Computed values

GGA-PBEsol gives LiAgSc2S4 (I-4) an E_f of -1.37 eV/atom.
r²SCAN predicts that Ti3IrN (Imma) has an interband ε_2 at 0.5 eV of 41, an interband ε_2 at 0.75 eV of 38, an interband ε_2 at 1 eV of 35, an interband ε_2 at 1.25 eV of 33, an interband ε_2 at 1.5 eV of 30 and an interband ε_2 at 2 eV of 16.
r²SCAN predicts that Sr4PaNp3N8 (R-3m) has a density of states at the Fermi level of 0.24 per eV per atom.
G0W0@r2SCAN predicts that Ca2HgTl (Fm-3m) has a G0W0 electron lifetime at 2 eV of 8.3 fs, an inelastic mean free path (IMFP) of 2 eV electrons from G₀W₀ of 3.7 nm, an inelastic mean free path (IMFP) of 5 eV electrons from G₀W₀ of 0.5 nm, an inelastic lifetime τ of 2 eV holes in the G0W0 approximation of 2.2 fs and a hole IMFP at 2 eV (G0W0) of 1.7 nm.